DFT results

Task: estimate the PBEsol result for InGa4PAs4 (Cm).
Answer: hole mass (harmonic mean over directions) 0.068 m_e and highest zone-centre vibration of the computed cell 345.7 cm⁻¹

Q: What does TASK give for the lithium lutetium oxide LiLuO2 (I41/amd) (+1.5% (110) biaxial strain, out-of-plane dimension fixed)?
A: The hole mass (harmonic mean over directions) is 1.113 m_e.

Task: estimate the GLLB-SC result for Cs1 I2 K1 O6 (Pm) (+1.5% (001) biaxial strain).
Answer: hole mass (harmonic mean over directions) 0.876 m_e

Task: estimate the r²SCAN+rVV10 result for the cesium rubidium silver antimonide CsRbAgSb (P21/m).
Answer: hole mass (harmonic mean over directions) 1.743 m_e

Task: estimate the PBEsol+D3(BJ) result for H2 Li1 Na1 S2 (C2).
Answer: hole mass (harmonic mean over directions) 1.548 m_e

Q: What does r2SCAN give for Ag1 Lu1 S1 Se1 (C2/m)?
A: The hole mass (harmonic mean over directions) is 0.384 m_e.

Task: estimate the PBEsol result for Ba1 Cl6 Si1 (Fm-3m) (remark: doubtful).
Answer: hole mass (harmonic mean over directions) 2.870 m_e

Task: estimate the PBEsol result for the rubidium lanthanum chloride Rb3LaCl6 (R-3) (remark: doubtful).
Answer: hole mass (harmonic mean over directions) 4.479 m_e

Task: estimate the TASK result for Ge2 Mg1 Se2 Te1 (Immm).
Answer: hole mass (harmonic mean over directions) 0.106 m_e

Task: estimate the r2SCAN result for Rb2MoOCl5 (I4mm) (on the lattice of K2MoOCl5).
Answer: hole mass (harmonic mean over directions) 2.280 m_e and largest spin moment on one atom 0.876 μB

Q: What does HISS give for C4H12Br4FeP (F-43m) (at 1 GPa)?
A: The hole mass (harmonic mean over directions) is 0.925 m_e and the largest spin moment on one atom is 4.060 μB.

Q: What does r²SCAN+D3(BJ) give for the beryllium calcium oxide BeCa3O4 (I-42m) (remark: doubtful)?
A: The hole mass (harmonic mean over directions) is 5.266 m_e.

Q: What does vdW-DF-cx give for Cs2LuScS4 (R-3m)?
A: The hole mass (harmonic mean over directions) is 0.540 m_e.

Q: What does r²SCAN-L give for the rubidium beryllium bromide RbBeBr3 (Cmc21)?
A: The hole mass (harmonic mean over directions) is 1.622 m_e.

Q: What does PBEsol give for As1 N6 Sb1 (R3)?
A: The hole mass (harmonic mean over directions) is 0.449 m_e, the shear modulus (Hill average) is 50.84 GPa, the Young's modulus (Hill average) is 131.6 GPa, the elastic constant C11 is 129.2 GPa and the elastic constant C12 is 83.15 GPa.

Q: What does HSE06 give for the magnesium indium gallium oxide Mg3InGaO6 (R3m) (remark: doubtful)?
A: The hole mass (harmonic mean over directions) is 2.093 m_e.